Calculated properties

Compound	Symmetry	Functional	Result	measured
Hf₂ZrTaFe₈	No. 156	r²SCAN	energy above the convex hull 19 meV atom⁻¹; E_coh per atom 5.49 eV/atom; density of states at the Fermi level 0.58 per eV per atom; bare Sommerfeld coefficient 16.4 mJ/(mol K²); density ρ 10.35 g/cm3; SOC-corrected formation energy -0.183 eV/atom	-
LaZrSe₃	No. 12	r2SCAN+rVV10	energy above the convex hull 110 meV atom⁻¹; E_coh per atom 5.55 eV/atom; density of states at the Fermi level 0.34 per eV per atom; bare Sommerfeld coefficient 4.05 mJ/(mol K²); density ρ 6.02 g/cm3	-
Zr₅Co₂Ga	No. 140	r²SCAN	energy above the convex hull 95 meV atom⁻¹; E_coh per atom 5.36 eV/atom; density of states at the Fermi level 0.83 per eV per atom; bare Sommerfeld coefficient 15.68 mJ/(mol K²); density ρ 7.09 g/cm3	-
Y3Ag2Ga3	Cmcm	r²SCAN	energy above the convex hull 35 meV atom⁻¹; E_coh per atom 3.91 eV/atom; density of states at the Fermi level 0.52 per eV per atom; bare Sommerfeld coefficient 9.76 mJ/(mol K²); density ρ 6.61 g/cm3	-
Co₄InS₈	No. 216	r²SCAN	energy above the convex hull 78 meV atom⁻¹; E_coh per atom 3.93 eV/atom; density of states at the Fermi level 0.84 per eV per atom; bare Sommerfeld coefficient 25.7 mJ/(mol K²); density ρ 4.40 g/cm3	-
ScCrNi₄	No. 216	r²SCAN	energy above the convex hull 21 meV atom⁻¹; E_coh per atom 4.61 eV/atom; density of states at the Fermi level 0.78 per eV per atom; bare Sommerfeld coefficient 10.98 mJ/(mol K²); density ρ 7.20 g/cm3	-
Zr5Au3S	P63/mcm	r²SCAN	energy above the convex hull 0.0 meV atom⁻¹; E_coh per atom 5.46 eV/atom; density of states at the Fermi level 0.85 per eV per atom; bare Sommerfeld coefficient 18.00 mJ/(mol K²); density ρ 10.18 g/cm3; SOC-corrected formation energy -0.867 eV/atom	-
Pt₈Si₂B	No. 12	r²SCAN	energy above the convex hull 60 meV atom⁻¹; E_coh per atom 6.01 eV/atom; density of states at the Fermi level 0.33 per eV per atom; bare Sommerfeld coefficient 8.7 mJ/(mol K²); density ρ 16.23 g/cm3; SOC-corrected formation energy -0.429 eV/atom	-
Zr₄InGe	No. 124	r²SCAN	energy above the convex hull 61 meV atom⁻¹; E_coh per atom 5.36 eV/atom; density of states at the Fermi level 0.77 per eV per atom; bare Sommerfeld coefficient 10.92 mJ/(mol K²); density ρ 7.12 g/cm3	-
Hf	P63/mmc	r²SCAN	energy above the convex hull 55 meV atom⁻¹; E_coh per atom 6.31 eV/atom; density of states at the Fermi level 1.04 per eV per atom; bare Sommerfeld coefficient 2.46 mJ/(mol K²); density ρ 13.17 g/cm3; SOC-corrected formation energy 0.054 eV/atom	Hf (hcp, P63/mmc): density 13.1 g/cm³ (293 K); Hf (hexagonal, P63/mmc): cohesive energy 6.44 eV per atom; Hf (α, A3, P63/mmc): Sommerfeld coefficient 2.21 mJ/(mol K²)
Ru₂GeP	No. 14	r²SCAN	energy above the convex hull 0.0 meV atom⁻¹; E_coh per atom 5.44 eV/atom; density of states at the Fermi level 0.28 per eV per atom; bare Sommerfeld coefficient 2.68 mJ/(mol K²); density ρ 9.07 g/cm3	-
Cu10Al7	C2/m	r²SCAN	energy above the convex hull 4 meV atom⁻¹; E_coh per atom 4.00 eV/atom; density of states at the Fermi level 0.20 per eV per atom; bare Sommerfeld coefficient 8.2 mJ/(mol K²); density ρ 6.06 g/cm3	-